Computed values

According to GGA-PBEsol, fluorite-type SrCl2 in Fm-3m has a unit cell volume of 329.8 Å³ and a number of atoms in the cell of 12.

According to mBEEF, InGaP2 (indium gallium phosphide) in P3m1 has a unit cell volume of 92.61 Å³ and a number of formula units Z of 1.

According to r²SCAN, PbTi2O5 (lead titanium oxide) in Pmmn has a unit cell volume of 220.0 Å³ and a number of formula units Z of 2.

At the r²SCAN level, ZrRu2O6 (zirconium ruthenium oxide) in P21/c shows a unit cell volume of 203.4 Å³ and a number of atoms in the cell of 18.